Calculated properties

When CsMo3S3 [P63/m, hexagonal] is calculated with r2SCAN + SOC (remark: The undoped crystal's own electrons and holes change the coefficient by 10 μV/K or more up to 10²⁰ per cm³ at 300 K, up to 10²⁰ at 600 K and up to 10²⁰ at 900 K, and the second set's often at heavier doping and lower temperature too. Those values, of which some even have their sign reversed, hang on the gap, and on giving electrons and holes the same relaxation time. r2SCAN usually makes a gap too narrow. HSE06 gives these bands a gap of 0.02 eV), the intrinsic Seebeck coefficient at room temperature with DOS scattering is -2 uV/K, the intrinsic Seebeck coefficient at 600 K with DOS scattering is -4 uV/K and the intrinsic Seebeck coefficient at 900 K with DOS scattering is -2 uV/K.